First-principles data

At the r2SCAN meta-GGA level, KTmSiS₄ in P2₁ shows a m_e* of 1.30 m₀.
At the r2SCAN meta-GGA level, Li₄Sr₃As₂P₂ in Immm shows a m_e* of 0.56 m₀.